CoMnN₂ (I4̄2d, #122) by DFT (r2SCAN) => modulus of the manganese nuclear quadrupole coupling e²Qq/h 11.1 MHz, highest-frequency Mn NQR line 3.33 MHz, electric field gradient V_zz at N -1.10 ×10²¹ V/m², N quadrupolar asymmetry parameter η_Q 0.86, modulus of the nitrogen nuclear quadrupole coupling e²Qq/h 0.542 MHz, highest-frequency N NQR line 0.523 MHz
MgCoP2O7 (C2) by hybrid DFT (HSE06) => calculated minimum direct energy gap 5.05 eV
BaZrN₂ (P4/nmm, #129) by phonons at Γ and the response to a field (r²SCAN) => AMSET input static dielectric constant ε_0 30.0, effective polar-optical-phonon (POP) energy 44 meV
epsilon-Fe₂O₃, temperature: 600 K by r²SCAN+U => intragrain lattice thermal conductivity along a for a grain size of 100 nm 2.5 W/mK, b-axis lattice thermal conductivity of a single 100 nm grain 2.0 W/mK, c-axis lattice thermal conductivity of a single 100 nm grain 1.8 W/mK